Computed values

- CsAuHgTe2 in Cmme: vdW-DF-cx unit-cell volume (Z = 4) 703.9 Å³
- Nb1 Si1 V1 in P3m1, no. 156: PET-OMAD-S (machine-learned potential) unit-cell volume (3 atoms) 46.70 Å³